{"formula": "CoP2", "sg": "P21/c", "case": "at 300 K", "xc": "r²SCAN", "median free path (heat carriers) [nm]": 78, "median speed (heat carriers) [km/s]": 4.3, "median lifetime (heat carriers) [ps]": 20}
{"formula": "hexagonal Mn2Mo3O8", "sg": "No. 186", "xc": "r2SCAN+U", "energy of a vacancy of O in a face [eV]": 3.70}
{"formula": "Mg2LaPt2", "sg": "P4/mmm", "case": "neutral Pt-on-La antisite, 30-atom cell, from the pure elements", "xc": "PET-OMat-S (machine-learned potential)", "defect formation energy [eV]": 2.21}
{"formula": "Ba2FePtO6", "sg": "R-3m", "xc": "r2SCAN+U", "energy of formation [eV/atom]": -2.01}
{"formula": "tetragonal Sc4Zn", "sg": "No. 139", "xc": "r²SCAN", "mean Bader charge (Zn) [e]": -1.71}
{"formula": "tetragonal ZnY2SnN4", "sg": "No. 121", "xc": "vdW-DF", "volume [Å³/atom]": 17.0}
{"formula": "β-SnB4O7", "xc": "r²SCAN", "density [g/cm³]": 4.44, "energy above competing phases [meV/atom]": -1, "cohesive energy [eV/atom]": 6.36, "experiment": "density = 4.44 g/cm³ (β, calculated from X-ray cell)"}
{"formula": "SiSeS", "sg": "P21/c", "case": "Al on Si's site, in the growth that favours it most", "xc": "r2SCAN+rVV10 with HSE06 band edges", "formation energy with Fermi level in mid gap [eV]": 0.18}
{"formula": "MgBe2P2", "sg": "P-3m1", "case": "holes", "xc": "r2SCAN + spin-orbit coupling", "remark": "The undoped crystal's own electrons and holes change the coefficient by 10 μV/K or more up to 10¹⁸ per cm³ at 900 K, and the second set's often at heavier doping and lower temperature too. Those values hang on the gap, and on giving electrons and holes the same relaxation time. r2SCAN usually makes a gap too narrow. HSE06 gives these bands a gap of 1.26 eV", "highest power factor over relaxation time (300 K) [×10¹⁰ W/(m K² s)]": 7.9, "highest power factor over relaxation time (600 K) [×10¹⁰ W/(m K² s)]": 23, "highest power factor over relaxation time (900 K) [×10¹⁰ W/(m K² s)]": 47}
{"formula": "cubic CrSn4", "sg": "No. 229", "xc": "AM05", "lowest optical phonon at the zone centre (negative if imaginary) [cm⁻¹]": -28.09}
{"formula": "LuSb2O4Cl", "sg": "P4/mmm", "xc": "MACE-MPA-0 (machine-learned potential)", "lowest optical phonon at the zone centre (negative if imaginary) [cm⁻¹]": 72.49}
{"formula": "monoclinic Fe2O(PO4)", "sg": "No. 15", "case": "calculated at 600 K", "xc": "r2SCAN+U", "lattice thermal conductivity (a) [W/(m K)]": 2.8, "lattice thermal conductivity (b) [W/(m K)]": 2.7, "lattice thermal conductivity (c) [W/(m K)]": 2.2}
{"formula": "σ-Ta2Al", "sg": "P42/mnm", "xc": "r²SCAN", "rms displacement along one axis at 298 K (Ta) [Å]": 0.058, "rms displacement along one axis at 298 K (Al) [Å]": 0.067}
{"formula": "SrPtGeO5", "sg": "C2/c", "xc": "r²SCAN", "volume [Å³/atom]": 12.9}
{"formula": "HgZn3S4", "sg": "P3m1", "case": "+2% biaxial strain in the (0001) plane", "xc": "r²SCAN", "volume [Å³/atom]": 21.6}
{"formula": "monoclinic Bi2NiF8", "sg": "No. 12", "xc": "r2SCAN+U+rVV10", "energy above hull [meV/atom]": 113, "density [g/cm³]": 7.54, "formation energy with spin-orbit coupling [eV/atom]": -2.331}